DFT results

Formula; Symmetry; System; Theory; Result
triclinic magnesium pyroborate; -; N(O) defect, 2i site at (0.06, 0.86, 0.3); r2SCAN with HSE06 band edges; "unpaired electron number in the q = 0 state 1; unpaired electron number in the q = -1 state 0.00"
Ba2 La1 O6 Sb1; R-3; Ba(La) defect; r2SCAN with HSE06 band edges; "unpaired electron number in the q = +1 state 0.00; unpaired electron number in the q = 0 state 1; unpaired electron number in the q = -1 state 0.00"
strontium imide; Pnma; Ba(Sr) defect; r2SCAN with HSE06 band edges; "unpaired electron number in the q = +1 state 1; unpaired electron number in the q = 0 state 0.00"
O5 Ta1 V1; P2₁/c; Oᵢ defect; r2SCAN with HSE06 band edges; "unpaired electron number in the q = +2 state 0.00; unpaired electron number in the q = +1 state 1; unpaired electron number in the q = 0 state 0.00; unpaired electron number in the q = -2 state 0.00"